Calculated properties

When BaCu4Ga2 (space group I4/mcm) is calculated with r²SCAN, the unscreened plasma energy of free electrons is 4.35 eV, the least unscreened plasma energy over polarisations is 4.14 eV, the lowest plasmon is 2.00 eV, the width of clear window above plasmon is 0.00 eV, the plasmonic quality −ε1/ε2 at 633 nm is 0.52 and the sunlight absorbed by an opaque piece is 36 %. When BaSr2Fe2O6 (space group I4/mmm) is calculated with r²SCAN+U, the gap slope with pressure is -12.1 meV/GPa, the calculated gap slope with log volume is 1.40 eV, the calculated least direct gap slope with log volume is -1.23 eV, the log moment slope with log volume is 0.15 and the hydrostatic bulk modulus is 116 GPa. When AgBiO2 (space group P21/m) (at 300 K) is calculated with r²SCAN+rVV10, the frequency below which heat is carried (50%) is 34 cm-1 and the frequency below which heat is carried (90%) is 131 cm-1. We ran r²SCAN+rVV10 on Ag2Cl13 (space group P-1) and found that its elastic constant (C45) is -0.7 GPa, its elastic constant (C46) is -0.1 GPa and its elastic constant (C56) is -1.0 GPa. We ran r²SCAN+rVV10 on KZr2Se6 (space group Immm) and found that its mean Bader basin volume (K) is 21.2 Å³, its mean Bader basin volume (Zr) is 13.2 Å³ and its mean Bader basin volume (Se) is 28.5 Å³. We ran HSE on a BaMnAs2O8(100) slab (space group C2/m) (12.1 Å slab) (remark: not the ground state) and found that its calculated band gap is 2.21 eV. We ran r²SCAN on KPO3NH3 (space group P21/c) (at 300 K) and found that its lattice thermal conductivity (a) is 2.1 W/(m K) and its lattice thermal conductivity (b) is 1.4 W/(m K). When Hf2N2O (space group C2/m) (ε_biax = +1% in the (001) plane) is calculated with GGA-PBEsol, the calculated smallest direct gap is 2.222 eV.